DFT results

Crystal  Space group  Case  Theory  Result
trigonal BaLaPt2Zn2  P-3m1, #164  -  DFT-r2SCAN  G-modulus 13.8 GPa; Young modulus 38.9 GPa; lateral contraction ratio ν 0.40; theoretical density 9.07 g/cm3; inverse volume compressibility 64.6 GPa; universal elastic anisotropy index 1.0
tetragonal MgSn4  I4/mmm, #139  -  DFT-r2SCAN  real relative permittivity (n² − k²) at 633 nm 3.8; imaginary part of the dielectric function at 633 nm 19
TiMoC2  R-3m  -  DFT-r2SCAN  G-modulus 219 GPa; Young modulus 531 GPa; lateral contraction ratio ν 0.21; theoretical density 6.85 g/cm3; inverse volume compressibility 310 GPa; universal elastic anisotropy index 0.11
tetragonal RhCu4Ag4  I4/mmm, #139  -  DFT-HSE06  calculated electronic band gap 0.0 eV
monoclinic BeSiAsP(010)  Cc, #9  -  the study of adsorption in HSE06 (starting from r2SCAN's structures)  ΔE_O* (HSE06) 0.20 eV; ΔE_S* (HSE06) -0.13 eV; E_ads(O) − E_ads(S) (HSE06) 0.34 eV
monoclinic C3H8INO2  P21/c, #14  -  DFT-HSE06  calculated minimum direct band gap 5.01 eV; calculated energy gap including spin-orbit interaction 4.78 eV; calculated direct band gap with SOC 4.78 eV
Fe5Pb  P4/mmm  spins ferromagnetic  DFT-PBEsol  unit-cell edge length a 3.064 Å; unit-cell parameter c 8.535 Å; theoretical density 10.08 g/cm3; ⟨d_NN⟩ 2.518 Å
orthorhombic Ba2YGaTe5  Cmc21, #36  F-on-Te substitution (F_Te), 4a position with (x, y, z) = (0, 0.35, 0.68)  r2SCAN+rVV10 with HSE06 band edges  (+/0) CTL above the VBM 1.06 eV; (+/0) CTL below the CBM 0.02 eV